compound & symmetry & theory & remark & energy of formation [eV/atom] \\
\hline
CrFeP & Pnma & r²SCAN & - & -0.51 \\
silver metaphosphate & P2$_1$/c & r²SCAN & - & -1.69 \\
Zn4InAlO7 & P63/mmc & DFT-LDA & doubtful: it includes the strain energy of another functional's geometry & -2.12 \\
Al2NP & Pmn21 & GGA-PBEsol & - & -0.79 \\